Computed values

C14H20O2 [P21/c]; r2SCAN+rVV10; energy above hull: 141 meV/atom; cohesive energy: 4.63 eV/atom; density: 1.16 g/cm³
Fe3O2F4 [C2/m]; r2SCAN+U; energy above hull: 40 meV/atom; density: 4.47 g/cm³